According to r²SCAN, monoclinic Zn2Sn3O8 (space group C2/m, No. 12) has an E above hull of 84 meV/atom, an atomisation energy per atom of 4.44 eV/atom, a density of 6.36 g/cm³ and a spin-orbit-corrected formation energy per atom of -1.708 eV/atom. According to r²SCAN+rVV10, monoclinic KTlSiS3 (space group C2/m, No. 12) has an E above hull of 0.0 meV/atom, an atomisation energy per atom of 3.89 eV/atom, a density of 3.85 g/cm³ and a spin-orbit-corrected formation energy per atom of -0.976 eV/atom.